First-principles data

With r2SCAN meta-GGA, we obtain for Ca2AlPCl4 in #164 a conventional cell volume (16 atoms) of 427.2 Å³. With HSEsol, we obtain for SrAgP in #187 a cell volume V of 68.76 Å³ and a number of formula units Z of 1. Calculations on InHf2(PO4)3 in #167 with r2SCAN meta-GGA yield a conventional cell volume (hexagonal axes, Z = 6) of 1585 Å³. Calculations on CaMg2Au2In2 in #166 with r2SCAN meta-GGA yield a unit cell volume (hexagonal axes) of 476.7 Å³ and a number of formula units Z of 3.